rock-salt BaSe (Fm3̄m, #225) by PBE+SOC => unit cell volume 296.9 Å³, number of atoms in the cell 8, volume per atom 37.12 Å³
Nb-Ru-Ni compound Nb₂RuNi (P4/mmm, #123) by PBEsol => unit cell volume 58.42 Å³, number of formula units Z 1
scandium gallium aluminum sulfide ScGaAl₂S₆ (C2/c, #15) by r²SCAN => unit cell volume 812.0 Å³, number of formula units Z 4, volume per atom 20.30 Å³
neodymium aluminum carbide NdAl₃C₃ (R3m, #160) by r²SCAN+rVV10 => unit cell volume (hexagonal axes) 276.6 Å³, number of atoms in the cell 21
hafnium zirconium titanium nitride HfZr₂TiN₄ (C2/m, #12) by PET-MAD-S 1.6 (machine-learned potential) => unit cell volume 182.7 Å³, number of formula units Z 2
Al3B2As4Sb (R3m) by PBEsol+D3(BJ)-ATM => unit cell volume (hexagonal axes, 30 atoms) 585.3 Å³, volume per atom 19.51 Å³
calcium gold antimonide Ca₂AuSb (I4/mmm, #139) by r²SCAN => unit cell volume (8 atoms) 210.1 Å³
WMo4Ni (P-1) by EAM (force field) => unit cell volume 91.35 Å³, number of atoms in the cell 6, volume per atom 15.23 Å³
Fe₅SiB₂ (I4/mcm, #140) by revTPSS => unit cell volume (32 atoms) 302.4 Å³
hafnium tin sulfide HfSnS₄ (P3̄m1, #164) by LDA => unit cell volume (6 atoms) 127.1 Å³, volume per atom 21.19 Å³
potassium thallium uranium oxide KTl₇U₂O₁₀ (Pm, #6) by r²SCAN => unit cell volume (Z = 1) 393.4 Å³
beta-InSe (P6₃/mmc, #194) by LDA => unit cell volume 227.6 Å³, number of atoms in the cell 8